Formula  Symmetry  Case  Method  Remark  Result
vanadium diarsenide  No. 181  -  hybrid DFT (HSE06)  -  average volume per atom 15.0 Å^3/atom
Ca-Hf-Nb-Ir compound CaHfNbIr2  No. 119  -  PET-OMat-S (machine-learned potential)  -  frequency of the lowest Γ-point optical mode (negative values denote imaginary frequencies) 109.2 cm⁻¹
AlCrRhO6  P42nm  -  DFT (r2SCAN)  -  vibrational Helmholtz free energy at 50 K 79 meV/atom; vibrational Helmholtz free energy at 100 K 79 meV/atom; vibrational Helmholtz free energy at 200 K 74 meV/atom; vibrational Helmholtz free energy at 298 K 63 meV/atom; vibrational Helmholtz free energy at 600 K -4 meV/atom; vibrational Helmholtz free energy at 1000 K -147 meV/atom
Ca4Ni3CoSi8O24  No. 3  -  r²SCAN+U  -  G-modulus 68.0 GPa; modulus of elasticity in tension 172 GPa; lateral contraction ratio ν 0.27; density 3.79 g/cc; bulk modulus B 119 GPa; universal anisotropic index 0.40
sodium gold barium selenide (NaAuBaSe2)  No. 13  -  DFT (LDA)  doubtful: it includes the strain energy of another functional's geometry  formation energy per atom -1.15 eV/atom
Sr-Pd-Cu-Bi compound Sr2Pd3CuBi4  No. 115  -1.6% uniaxial strain parallel to [100]  HISS  -  computed Eg 0.00 eV
2H-chromium disulfide  -  +1.8% [11-20]/[0001] shear strain  HSE06+D3  -  frequency of the lowest Γ-point optical mode (negative values denote imaginary frequencies) 20.20 cm⁻¹
Ca2Ni3AlGe4  P-4m2  -  DFT (r2SCAN)  -  electronic DOS at the Fermi energy 0.41 per eV per atom
Sb2Se3  C2/m  Fe on Sb's site, site 4i at 0.3 0 0.86  r²SCAN+rVV10 with HSE06 band edges  -  ZPL position for hole capture by a center of charge -1 0.50 eV; Franck-Condon shift dFC for capture of a hole by a center of charge -1 0.16 eV; mean phonon energy Eph for capture of a hole by the -1 charge state 19 meV; lower bound on the Huang–Rhys factor S for hole capture in charge state -1 8.1; ΔEb (classical, nonradiative hole capture, q = -1) 0.19 eV; photoluminescence peak energy for radiative recombination of a valence-band hole with the defect in charge state -1 0.34 eV
Ga2SbTe2Se2  Cm  -  hybrid DFT (HSE06)  -  computed Eg 0.00 eV
Hf-Hg compound Hf2Hg  No. 139  (103) surface plane, top layer Hf2Hg, then Hf2Hg  DFT (r2SCAN)  -  work function φ 4.34 eV
gadolinium telluride (Gd5Te7)  No. 2  temperature: 300  DFT (r2SCAN)  -  proportion of heat-carrying phonon scattering due to four-phonon interactions in an r2SCAN BTE calculation at 300 K 7.8 %; phonon mean free path at 50% cumulative lattice thermal conductivity at 300 K (BTE, r2SCAN) 64.6 nm
Co-Pt compound Co3Pt  No. 221  -  HSEsol  -  frequency of the lowest Γ-point optical mode (negative values denote imaginary frequencies) 162.0 cm⁻¹
Fe-Ga compound FeGa  No. 63  -  HSE12  not the ground state  frequency of the lowest Γ-point optical mode (negative values denote imaginary frequencies) 39.41 cm⁻¹
hexalithium uranate  No. 166  +3% biaxial strain in (0001), no Poisson relaxation  DFT (r2SCAN)  -  computed Eg 2.37 eV
NaCaBeSi2O6F  P212121  -  DFT (r2SCAN)  -  stiffness matrix element C44 40.1 GPa; stiffness matrix element C55 40.5 GPa; stiffness matrix element C66 82.7 GPa
CaPtTeO6  No. 149  -  DFT (r2SCAN)  without LO-TO splitting  highest optical phonon frequency at Γ 678 cm⁻¹
bismuth iron oxide (BiFeO4)  No. 109  (100) surface plane, top layer O, then BiFeO2  DFT (r2SCAN)  -  work function φ 6.44 eV
tantalum vanadium silicide (Ta2V3Si)  No. 194  -  DFT (r2SCAN)  -  G-modulus 77 GPa; modulus of elasticity in tension 205 GPa
C4HN5  No. 14  +0.5% uniaxial strain parallel to [100]  rVV10  -  hole effective mass (harmonic mean over directions) 5.419 m_e
Lu-Pd-Ga compound Lu4PdGa12  No. 229  -  DFT (r2SCAN)  -  high-energy cut-off of the phonon spectrum 27 meV
Y-Sc-Cu compound YSc2Cu  No. 62  -  DFT (r2SCAN)  -  plasma frequency 0.95 eV; Fermi velocity vF (rms) 1.20 ×10⁵ m/s; ρ·λ 73.3 ×10⁻¹⁶ Ω m²; minimum plasma frequency 0.76 eV; ωp,max 1.12 eV; ρλ product along the best axis 61.1 ×10⁻¹⁶ Ω m²
bismuth copper oxide (BiCuO2)  No. 12  -  DFT (r2SCAN)  has imaginary modes  lowest phonon frequency ω_min (imaginary shown as negative) -28 cm⁻¹; high-frequency edge of the phonon DOS 709 cm⁻¹; maximum longitudinal phonon frequency at the Gamma point 705 cm⁻¹
Cu3TaS2Te2  No. 35  P = 6 GPa  DFT (r2SCAN)  -  average volume per atom 20.9 Å^3/atom
cadmium zinc sulfide (CdZn4S5)  No. 156  substitutional promethium on the cadmium site (Pm_{Cd}), 1a (0, 0, 0), allowed μi giving the lowest defect ΔHf  r²SCAN with HSE06 band edges  -  formation energy ΔEf with the Fermi level at the center of the bandgap 0.94 eV
Zn8Se7S  No. 216  sulfur self-interstitial (S_{i}), defect formation energy minimized over growth conditions  r²SCAN with HSE06 band edges  -  E_f(q = +1, EF = E_VBM) 1.74 eV; E_f(q = 0, EF = E_VBM) 2.05 eV; E_f(q = -1, EF = E_VBM) 5.46 eV; E_f(q = -2, EF = E_VBM) 7.31 eV
amorphous Al0.6Ga0.4O1.5 on 4H-SiC  -  -  dielectric-dependent PBE0  a learned potential made the glass  computed gate dielectric bandgap 6.086 eV
I-copper tungsten sulfide  -  -  vdW-DF-cx  -  formation energy per atom -0.44 eV/atom
Tl2TcI4Br2  C2/m  -  r²SCAN+rVV10  -  density 6.32 g/cc
chromium gold fluoride (CrAuF6)  No. 148  -  DFT (PBEsol)  doubtful: the cell isn't fully relaxed  highest spin moment of any atom 1.543 μB
PdB5P7O26  P2  temperature: 300  DFT (r2SCAN)  -  largest eigenvalue of κ_lat (r2SCAN, phonon BTE, T = 300 K) 17.27 W/m·K; κL (avg., isotopically pure, 300 K, r2SCAN-BTE) 12.77 W/m·K; proportion of heat-carrying phonon scattering due to four-phonon interactions in an r2SCAN BTE calculation at 300 K 11.4 %; phonon mean free path at 50% cumulative lattice thermal conductivity at 300 K (BTE, r2SCAN) 23.7 nm; lattice thermal conductivity κa at 300 K from r2SCAN BTE calculations 15.35 W/m·K; phonon thermal conductivity along b at 300 K from r²SCAN Boltzmann transport calculations 5.39 W/m·K
rhombohedral lanthanum nickel manganite  -  -  hybrid DFT (HSE06)  -  high-frequency dielectric constant 5.73; index of refraction 2.39; birefringence magnitude 0.043; reflectance in the transparent region below the gap 0.169; electronic contribution to the polarizability 17.0 Å³ per formula unit